Within r2SCAN, YMoN2 [Pnma] is found to have a unit-cell volume (Z = 4) of 192.0 Å³.

Within PBEsol, ZnGeP2 [R3m] is found to have a unit cell volume (hexagonal axes) of 238.3 Å³, a number of atoms in the cell of 12 and a volume per atom of 19.86 Å³.

Within r²SCAN+rVV10, Mo₃WS₆Te₂ [P3m1, trigonal] is found to have a unit cell volume of 237.7 Å³ and a number of formula units Z of 1.

Within PBEsol, RhRu₂YB₂ [Cmmm, orthorhombic] is found to have a unit cell volume (Z = 2) of 154.1 Å³ and a volume per atom of 12.84 Å³.